Calculated properties

r2SCAN meta-GGA run on La2AgZn4Ga3 intermetallic (P-4m2, tetragonal) finished: electron occupation of the 5d subshell per lanthanum atom = 2.4, EF-referenced center of mass of the occupied La 5d partial DOS = -2.10 eV, electron occupation of the 4f subshell per lanthanum atom = 0.2, EF-referenced center of mass of the occupied La 4f partial DOS = -1.53 eV, electron occupation of the 4d subshell per silver atom = 9.8, EF-referenced center of mass of the occupied Ag 4d partial DOS = -5.05 eV
r2SCAN+U run on MnSr2SbO6 (I4/m, tetragonal), at 600 K finished: lattice thermal conductivity (κl) along [100] = 2.5 W/m-K, κ_lat (b axis) = 2.5 W/m-K, c-axis lattice thermal conductivity = 2.2 W/m-K
r2SCAN meta-GGA run on nickel tin silicide Ni6SnSi (P4/mmm, tetragonal) finished: crystal density = 9.03 g cm⁻³, energy relative to competing phases = 15 meV/atom, energy of cohesion = 4.75 eV/atom, density of states at the Fermi energy = 0.48 per eV per atom
r2SCAN+U run on Cu2NiO3 (C2/m) finished: formation energy from the elements = -0.9 eV/atom
r2SCAN meta-GGA run on EuZn11 intermetallic (I41/amd, tetragonal) finished: Eu 5d PDOS at EF (states/eV/Eu atom) = 0.44, Eu 4f PDOS at EF (states/eV/Eu atom) = 0.47, Zn 3d PDOS at EF (states/eV/Zn atom) = 0.004
OFR2 run on In4Ga3As7 (Cm), Al substituting for In (site 3 of 4), 1 in 12 (remark: doubtful: it includes the strain energy of another functional's geometry) finished: substitution energy E_sub = -0.5 eV
r2SCAN meta-GGA run on lithium zinc gallium oxide LiZn2GaO4 (I-42m, tetragonal) finished: hole effective mass (harmonic mean over directions) = 0.870 m_e
r2SCAN+SOC run on double perovskite calcium orthotellurate, electrons as charge carriers finished: S (600 K, doping 1e+18 cm⁻³) = -557 μV K⁻¹, S (600 K, doping 1e+19 cm⁻³) = -362 μV K⁻¹, S (600 K, doping 1e+20 cm⁻³) = -193 μV K⁻¹, S (600 K, doping 1e+21 cm⁻³) = -90 μV K⁻¹
r2SCAN meta-GGA run on lead cadmium uranium oxide Pb2CdUO8 (Pmmm, orthorhombic) finished: net spin moment = 0.0 Bohr magnetons per atom
r2SCAN+rVV10 run on mercuric sulfide (I4132, cubic) finished: net spin moment = 0.0 Bohr magnetons per atom
r2SCAN meta-GGA run on La2MnCo2 intermetallic (Immm, orthorhombic) finished: computed Eg = 0.0 eV
r2SCAN and r2SCAN+rVV10 run on Ba3AsN (C2/m, monoclinic) (remark: has imaginary modes) finished: ion-clamped dielectric constant = 8.78, ε0 − ε∞ = 29.6, real part of the refractive index = 2.96, refractive index anisotropy (Δn) = 0.296, reflectivity below the band gap = 0.245, electronic dipole polarizability = 26.0 Å³ per formula unit